DFT results

We ran strained cells' stresses (r2SCAN) on ordered Hg0.25Cd0.75Sb0.75As0.5P0.75 (P21, no. 4) and found that its longitudinal modulus, as AMSET was given it is 77 GPa.
When chalcopyrite magnesium silicon arsenide is calculated with strained cells' stresses (r2SCAN), the longitudinal modulus, as AMSET was given it is 109 GPa.
When SbAsTe3 (C2/m, no. 12) (temperature: 600, carriers: electrons, doping: 19) is calculated with strained cells' stresses (r2SCAN+rVV10), the longitudinal modulus, as AMSET was given it is 48 GPa.
We ran strained cells' stresses (r2SCAN+rVV10) on Cd3TeS2 (Fdd2, no. 43) and found that its longitudinal modulus, as AMSET was given it is 75 GPa.
When Li2SnS3 (C2/c, no. 15) is calculated with strained cells' stresses (r2SCAN+rVV10), the longitudinal modulus, as AMSET was given it is 96 GPa.
We ran strained cells' stresses (r2SCAN) on Sc3InSe6 (R3, no. 146) and found that its longitudinal modulus, as AMSET was given it is 108 GPa.
When Sr3B2N4 (Pm-3m, no. 221) is calculated with strained cells' stresses (r2SCAN+rVV10), the longitudinal modulus, as AMSET was given it is 131 GPa.
We ran r2SCAN meta-GGA on LiNdO2 (P21/c, no. 14) (temperature: 300, carriers: electrons, doping: 19) and found that its longitudinal modulus, as AMSET was given it is 202 GPa.
When Zn2GaSbO6 (R3, no. 146) (temperature: 300, bands: hse06, carriers: electrons, doping: 19) is calculated with strained cells' stresses (r2SCAN), the longitudinal modulus, as AMSET was given it is 321 GPa.
We ran strained cells' stresses (r2SCAN) on La3Au3Bi3As (R3c) (temperature: 900, bands: hse06, carriers: holes, doping: 19) and found that its longitudinal modulus, as AMSET was given it is 119 GPa.
When NaAlSn5 (P1) (temperature: 900, bands: hse06, carriers: holes, doping: 19) is calculated with strained cells' stresses (r2SCAN+rVV10), the longitudinal modulus, as AMSET was given it is 72 GPa.
We ran strained cells' stresses (r2SCAN+rVV10) on Mg2VN3 (Cmc21, no. 36) and found that its longitudinal modulus, as AMSET was given it is 208 GPa.